DFT results

1. Zr2Pt2AlBi (space group I-42d): r2SCAN meta-GGA (remark: signs depend on the cell's orientation) ions' part of the Pockels coefficient (r41) 0.35 pm/V, ions' part of the Pockels coefficient (r63) 0.42 pm/V
2. Ag2InAsS4 (space group P1): r2SCAN meta-GGA (remark: signs depend on the cell's orientation) ions' part of the Pockels coefficient (r11) 5.30 pm/V, ions' part of the Pockels coefficient (r32) 2.40 pm/V, ions' part of the Pockels coefficient (r43) 1.95 pm/V, ions' part of the Pockels coefficient (r31) 3.56 pm/V, ions' part of the Pockels coefficient (r12) 3.46 pm/V, ions' part of the Pockels coefficient (r53) 2.45 pm/V
3. CdBeSe2 (space group I-42d): r2SCAN meta-GGA (remark: signs depend on the cell's orientation) ions' part of the Pockels coefficient (r63) -0.91 pm/V, ions' part of the Pockels coefficient (r41) -0.02 pm/V
4. 3R-MoTe2: r2SCAN and r2SCAN+rVV10 (remark: signs depend on the cell's orientation) ions' part of the Pockels coefficient (r33) 0.12 pm/V, ions' part of the Pockels coefficient (r51) 0.02 pm/V, ions' part of the Pockels coefficient (r22) 0.08 pm/V, ions' part of the Pockels coefficient (r13) 0.01 pm/V
5. KCu2NbS4 (space group Ama2): r2SCAN meta-GGA (remark: signs depend on the cell's orientation) ions' part of the Pockels coefficient (r51) -1.11 pm/V, ions' part of the Pockels coefficient (r42) 0.16 pm/V, ions' part of the Pockels coefficient (r13) 0.31 pm/V, ions' part of the Pockels coefficient (r23) -0.27 pm/V, ions' part of the Pockels coefficient (r33) 0.74 pm/V
6. GaAl2Sb3 (space group Cc): r2SCAN and r2SCAN+rVV10 (remark: signs depend on the cell's orientation) ions' part of the Pockels coefficient (r33) 0.75 pm/V, ions' part of the Pockels coefficient (r21) 0.53 pm/V, ions' part of the Pockels coefficient (r62) 0.53 pm/V, ions' part of the Pockels coefficient (r11) -0.54 pm/V, ions' part of the Pockels coefficient (r51) -0.38 pm/V, ions' part of the Pockels coefficient (r42) -0.38 pm/V
7. AsS5F (space group P1): r2SCAN and r2SCAN+rVV10 (remark: signs depend on the cell's orientation) ions' part of the Pockels coefficient (r31) -0.32 pm/V, ions' part of the Pockels coefficient (r53) -1.17 pm/V, ions' part of the Pockels coefficient (r51) -0.50 pm/V, ions' part of the Pockels coefficient (r33) -1.57 pm/V, ions' part of the Pockels coefficient (r32) 2.60 pm/V, ions' part of the Pockels coefficient (r13) -0.16 pm/V
8. SnNb2O6 (space group R3m): r2SCAN meta-GGA (remark: signs depend on the cell's orientation) ions' part of the Pockels coefficient (r51) -27.7 pm/V, ions' part of the Pockels coefficient (r33) -17.1 pm/V, ions' part of the Pockels coefficient (r22) 5.34 pm/V, ions' part of the Pockels coefficient (r13) -4.10 pm/V
9. HoHSe (space group P-6m2): r2SCAN meta-GGA (remark: signs depend on the cell's orientation) ions' part of the Pockels coefficient (r22) 0.67 pm/V
10. CdBe2Se3 (space group Fdd2): r2SCAN meta-GGA (remark: signs depend on the cell's orientation) ions' part of the Pockels coefficient (r13) 0.12 pm/V, ions' part of the Pockels coefficient (r23) -0.06 pm/V, ions' part of the Pockels coefficient (r42) 0.15 pm/V, ions' part of the Pockels coefficient (r51) -0.30 pm/V, ions' part of the Pockels coefficient (r33) -0.17 pm/V
11. La2Ti2O7 (space group P21): r2SCAN meta-GGA (remark: signs depend on the cell's orientation) ions' part of the Pockels coefficient (r22) -19.6 pm/V, ions' part of the Pockels coefficient (r61) -14.1 pm/V, ions' part of the Pockels coefficient (r12) -5.39 pm/V, ions' part of the Pockels coefficient (r32) -2.28 pm/V, ions' part of the Pockels coefficient (r52) -0.66 pm/V, ions' part of the Pockels coefficient (r63) -0.61 pm/V
12. Mo2Te3Se (space group P3m1): r2SCAN and r2SCAN+rVV10 (remark: signs depend on the cell's orientation) ions' part of the Pockels coefficient (r33) 0.36 pm/V, ions' part of the Pockels coefficient (r51) 0.04 pm/V, ions' part of the Pockels coefficient (r13) 0.07 pm/V, ions' part of the Pockels coefficient (r22) 0.03 pm/V